First-principles data

We ran r²SCAN on VPd5 (I41/amd) and found that its formation energy is -0.22 eV/atom.
When tetragonal Zr2Sn (I4/mmm) is calculated with LDA, the formation energy is -0.50 eV/atom.
When cubic MnFe15 (Pm-3m) is calculated with AM05 (remark: doubtful: it includes the strain energy of another functional's geometry), the formation energy is 0.02 eV/atom.
We ran r²SCAN on orthorhombic zinc monoxide (ZnO) (Immm) and found that its formation energy is -1.55 eV/atom. In experiments on ZnO (wurtzite, P63mc), the formation enthalpy is -1.816 eV/atom (298.15 K).
When Ti3NiIr2Al3 (P-62m) is calculated with r²SCAN, the formation energy is -0.85 eV/atom.
We ran r²SCAN on tetragonal Li4CaN2 (I41/amd) and found that its formation energy is -0.59 eV/atom.
When rhombohedral LaRuSiO5 (R-3m) is calculated with r²SCAN, the formation energy is -2.45 eV/atom.
When In3Al2P2Sb3 (R3m) is calculated with r²SCAN, the formation energy is -0.26 eV/atom.
We ran r²SCAN on Bi2GaAlO6 (P21/c) and found that its formation energy is -1.93 eV/atom.
We ran r2SCAN+D3(BJ) on tetragonal magnesium titanium trioxide (MgTiO3) (P4mm) and found that its formation energy is -3.04 eV/atom. When MgTiO3 (geikielite, rhombohedral, R-3) is measured, the formation enthalpy is -1573 kJ/mol (298 K).
We ran r²SCAN on monoclinic K2Ru(NO)(NO2)2Cl3 (P21/m) and found that its formation energy is -0.97 eV/atom.
When Zr3Se5 (Cmc21) is calculated with r2SCAN+rVV10, the formation energy is -1.59 eV/atom.
When Cd3PtO2(BO3)2 (C2/m) is calculated with r²SCAN, the formation energy is -1.66 eV/atom.
When Y5Si3B (P63/mcm) is calculated with r²SCAN, the formation energy is -0.62 eV/atom.
When tetragonal Cu2AuIn (P4/mmm) is calculated with HSE06 (remark: doubtful: it includes the strain energy of another functional's geometry), the formation energy is -0.12 eV/atom.
When monoclinic Ag5BiSe4 (C2/m) is calculated with r²SCAN, the formation energy is -0.14 eV/atom.